Calculated properties

When rhombohedral Ta₅C₃P₂ (space group R3̄m, rhombohedral) is calculated with PET-OMat-S (machine-learned potential), the conventional cell volume (hexagonal axes) is 392.2 Å³, the number of atoms in the cell is 30 and the volume per atom is 13.07 Å³.